PET-OMat, harmonic, on a structure that the potential relaxed and DFT didn't run on FeP3N6 (Ibam) finished: upper-to-lower edge frequency ratio of the lowest phonon band gap (machine-learning potential, 1 if no gap) = 1.01, zero-point energy from a machine-learned potential = 106.4 meV per atom, S_vib (298 K, MLIP) = 106 J/(mol K)
PBEsol+DMFT run on PtRu (P4/mmm, #123) finished: Sommerfeld parameter γ = 7.598 mJ/(mol K²)
r2SCAN+rVV10 run on amorphous Al72La28 oxide (remark: a learned potential made the glass) finished: vibrational entropy S_vib at 300 K = 2.04 k_B per atom, zero-point vibrational energy (ZPVE) = 79.7 meV per atom
r²SCAN run on RuLiAs (P4/nmm, #129) finished: E_above_hull = 0.0 meV per atom, energy of cohesion = 4.17 eV atom⁻¹, total density of states (TDOS) at EF = 0.31 per eV per atom, band-structure Sommerfeld coefficient γ_band = 2.19 mJ/(mol K²), calculated density = 6.17 g/cm³
r²SCAN run on Sn2Au3Ag4 (C2/m, #12) finished: E_above_hull = 63 meV per atom, energy of cohesion = 3.16 eV atom⁻¹, total density of states (TDOS) at EF = 0.30 per eV per atom, band-structure Sommerfeld coefficient γ_band = 6.39 mJ/(mol K²), calculated density = 12.42 g/cm³, formation energy E_f calculated with spin–orbit coupling (SOC) = -0.018 eV atom⁻¹
r²SCAN run on SnHfCa2N4 (P2/m, #10) finished: molar heat capacity at constant volume at 50 K = 22.4 J/(mol K), molar heat capacity at constant volume at 100 K = 64.8 J/(mol K), molar heat capacity at constant volume at 200 K = 128.8 J/(mol K), molar heat capacity at constant volume at 298 K = 159.2 J/(mol K), molar heat capacity at constant volume at 600 K = 188.0 J/(mol K), molar heat capacity at constant volume at 1000 K = 195.2 J/(mol K)
r²SCAN run on CaTl2Na3O6 (C2/m, #12) finished: E_above_hull = 54 meV per atom, energy of cohesion = 3.70 eV atom⁻¹, total density of states (TDOS) at EF = 0.39 per eV per atom, band-structure Sommerfeld coefficient γ_band = 11.2 mJ/(mol K²), calculated density = 6.31 g/cm³, formation energy E_f calculated with spin–orbit coupling (SOC) = -1.477 eV atom⁻¹
r²SCAN run on δ-YDS (Y2Si2O7) (Pnma, #62) finished: lattice vibrational entropy at 50 K = 9 J/(mol K), lattice vibrational entropy at 100 K = 40 J/(mol K), lattice vibrational entropy at 200 K = 116 J/(mol K), lattice vibrational entropy at 298 K = 183 J/(mol K), lattice vibrational entropy at 600 K = 334 J/(mol K), lattice vibrational entropy at 1000 K = 464 J/(mol K)
r²SCAN run on La2AgZn2 (P4/mbm) finished: E_above_hull = 72 meV per atom, energy of cohesion = 3.01 eV atom⁻¹, total density of states (TDOS) at EF = 0.81 per eV per atom, band-structure Sommerfeld coefficient γ_band = 9.60 mJ/(mol K²), calculated density = 7.03 g/cm³
r2SCAN+U run on FeAgF5 (C2/c, #15) finished: lattice vibrational entropy at 50 K = 20.3 J/(mol K), lattice vibrational entropy at 100 K = 60.2 J/(mol K), lattice vibrational entropy at 200 K = 133.7 J/(mol K), lattice vibrational entropy at 298 K = 189.0 J/(mol K), lattice vibrational entropy at 600 K = 301.0 J/(mol K), lattice vibrational entropy at 1000 K = 387.8 J/(mol K)
PBEsol run on In2GaAs2Sb (I-4m2, #119) finished: lowest zone-center optical phonon frequency (negative if imaginary) = 33.04 cm^-1, linear CTE α_avg (300 K) = 5.724 10⁻⁶/K, Grüneisen parameter at 300 K = 0.655, isobaric heat capacity Cp at T = 300 K = 143.46 J/(mol K), S_298.15 = 236.70 J/(mol K)
r²SCAN run on Zn3Au2Ba2 (C2/m, #12) finished: E_above_hull = 84 meV per atom, energy of cohesion = 2.64 eV atom⁻¹, total density of states (TDOS) at EF = 0.63 per eV per atom, band-structure Sommerfeld coefficient γ_band = 10.36 mJ/(mol K²), calculated density = 8.22 g/cm³, formation energy E_f calculated with spin–orbit coupling (SOC) = -0.458 eV atom⁻¹